{"formula": "Cu₄PtCa", "sg": "P6̄m2", "xc": "SCAN", "formation enthalpy [eV atom⁻¹]": -0.4}
{"formula": "Os₂NiBa₄O₁₂", "sg": "R3̄m", "xc": "r²SCAN", "molecular-field ordering temperature [K]": 331, "paramagnetic Curie temperature θ_p [K]": 164, "magnon bandwidth W [meV]": 328}
{"formula": "I4₁/amd hafnium silicate (100)/Imma zinc orthostannate (001) [spinel (100)] stack", "xc": "r²SCAN+rVV10", "interfacial work of separation [J/m2]": 1.47, "shortest film–substrate distance [Å]": 2.04, "interface dipole potential step ΔV [eV]": 0.77}
{"formula": "ordered Ba₀.₅Ca₀.₅Te", "sg": "P4/mmm", "xc": "GGA-PBEsol", "formation enthalpy [eV atom⁻¹]": -1.6}
{"formula": "GaAuO₂", "sg": "R3̄m", "xc": "r²SCAN + SOC", "remark": "The undoped crystal's own electrons and holes change the coefficient by 10 μV/K or more up to 10¹⁸ per cm³ at 300 K, up to 10²⁰ at 600 K and up to 10²⁰ at 900 K, and the second set's often at heavier doping and lower temperature too. Those values hang on the gap, and on giving electrons and holes the same relaxation time. r2SCAN usually makes a gap too narrow. HSE06 gives these bands a gap of 0.94 eV", "electrical conductivity per relaxation time σ/τ of the undoped material at 300 K [×10¹⁸ per Ω m s]": 0.076, "electrical conductivity per relaxation time σ/τ of the undoped material at 600 K [×10¹⁸ per Ω m s]": 1.2, "electrical conductivity per relaxation time σ/τ of the undoped material at 900 K [×10¹⁸ per Ω m s]": 3.8}
{"formula": "wurtzite AlN", "sg": "P63mc", "case": "Zr on Al's site next to a vacancy of N", "xc": "HSE", "E_b for p-type limit, E_F = E_v (energy cost of separating the pair) [eV]": -1.51, "E_b for E_F = E_v + E_g/2 (energy cost of separating the pair) [eV]": -0.18, "E_b for n-type limit, E_F = E_c (energy cost of separating the pair) [eV]": 3.33, "E_b for neutral pair from neutral constituents (energy cost of separating the pair) [eV]": 2.57}
{"formula": "zinc blende aluminum arsenide", "xc": "r²SCANh", "Debye temperature (Θ_D) [K]": 411, "measured": "Debye temperature = 416 K (single crystal)"}
{"formula": "AlZn₈Ca₃", "sg": "R3m", "xc": "r²SCAN", "EFG V_zz (Al) [×10²¹ V/m²]": -0.57, "Al quadrupolar asymmetry parameter η_Q": 0.00, "modulus of the aluminum nuclear quadrupole coupling e²Qq/h [MHz]": 2.03, "highest Al NQR frequency [MHz]": 0.610}
{"formula": "Rh₅TiSc₆", "sg": "Cmmm", "xc": "r²SCAN", "Sc 3d PDOS per atom integrated over occupied states": 1.8, "E_F-referenced center of mass of the occupied Sc 3d partial DOS [eV]": -2.16, "Ti 3d PDOS per atom integrated over occupied states": 3.0, "E_F-referenced center of mass of the occupied Ti 3d partial DOS [eV]": -0.96, "Rh 4d PDOS per atom integrated over occupied states": 8.4, "E_F-referenced center of mass of the occupied Rh 4d partial DOS [eV]": -2.70}
{"formula": "Rb2TlSb2", "sg": "C2/m", "xc": "r²SCAN+rVV10", "plasma frequency ω_p [eV]": 1.96, "Fermi-surface rms average of v_F [×10⁵ m/s]": 3.42, "figure of merit ρ_0λ [×10⁻¹⁶ Ω m²]": 48.1, "minimum plasma frequency [eV]": 1.35, "Drude plasma energy (maximum over directions) [eV]": 2.45, "product of resistivity and electron mean free path along the most favourable axis [×10⁻¹⁶ Ω m²]": 31.5}
{"formula": "Na2NpBr6", "sg": "P42/mnm", "xc": "r²SCAN+U", "formation enthalpy [eV atom⁻¹]": -1.7}
{"formula": "zinc oxide (0001̄) covered by ZrGa", "xc": "r²SCAN with HSE06 band edges", "remark": "this method failed its lab check", "Schottky barrier Φ_n [eV]": -0.37, "Schottky barrier Φ_p [eV]": 2.87}
{"formula": "CoCs₂Br₄Cl₂", "sg": "Immm", "xc": "r²SCAN+U+rVV10", "EFG V_zz (Cl) [×10²¹ V/m²]": 20.8, "Cl quadrupolar asymmetry parameter η_Q": 0.07, "modulus of the chlorine nuclear quadrupole coupling e²Qq/h [MHz]": 41.0, "highest Cl NQR frequency [MHz]": 20.5}
{"formula": "TaRb₂SeCl₅", "sg": "I4mm", "xc": "r²SCAN+rVV10", "atomic volume [Å3/atom]": 28}
{"formula": "Cs₄SiTe₄", "sg": "P4̄3n", "case": "temp. 300 K", "xc": "r²SCAN+rVV10", "50% thermal conductivity accumulation frequency [cm⁻¹]": 14, "90% thermal conductivity accumulation frequency [cm⁻¹]": 34}
{"formula": "Zn₅Au₆Mn", "sg": "P2/m", "xc": "r²SCAN", "calculated energy band gap [eV]": 0.0}
{"formula": "Rh₂Y₂Si", "sg": "C2/c", "xc": "r²SCAN", "calculated energy band gap [eV]": 0.0}
{"formula": "InCaSiH", "sg": "P3m1", "xc": "HSE", "lowest q = 0 optical phonon frequency ν_opt (minus sign if imaginary) [cm⁻¹]": 124.8}
{"formula": "PbPuAs₂O₈", "sg": "C2/m", "xc": "r²SCAN", "atomic volume [Å3/atom]": 16}
{"formula": "TiIn₂CdO₆", "sg": "R3", "xc": "r²SCAN", "atomic volume [Å3/atom]": 12}
{"formula": "monoclinic hafnium oxide", "case": "defect pair of S replacing O and F replacing O (S(O)–F(O))", "xc": "HSE", "remark": "a level of F_O–S_O may be missing", "(+3/+1) level relative to the valence band maximum [eV]": 1.82, "(+3/+1) level's depth below the conduction band minimum [eV]": 3.87, "(+1/-1) level relative to the valence band maximum [eV]": 5.33, "(+1/-1) level's depth below the conduction band minimum [eV]": 0.36}
{"formula": "Cu₃CaBa₂F₁₄", "sg": "C2/c", "case": "temp. 300 K", "xc": "r²SCAN", "κ_lat [W/m·K]": 1.2, "κ_L (isotopically pure) [W/m·K]": 1.2, "polycrystalline lattice thermal conductivity (100 nm grain size) [W/m·K]": 1.1, "lattice thermal diffusivity [mm²/s]": 0.46, "isochoric volumetric heat capacity [MJ/(m³ K)]": 2.71, "anharmonic phonon line width in % of frequency (heat-capacity-weighted average)": 4.2}
{"formula": "Cu₃V₂F₁₂·12H₂O", "sg": "P1̄", "xc": "r²SCAN+U", "magnetization [T]": 0.026}
{"formula": "calcium iridate", "sg": "P6₃22", "case": "under 6 GPa pressure", "xc": "r²SCAN", "unit-cell edge length a [Å]": 5.366, "unit-cell parameter c [Å]": 5.160, "mass per unit volume [g/cc]": 7.234, "average distance from each atom to its closest neighbor [Å]": 2.073, "distance from iridium to the closest atom in its first coordination shell [Å]": 2.012, "maximum first-shell Ir–neighbour separation r_max [Å]": 2.012}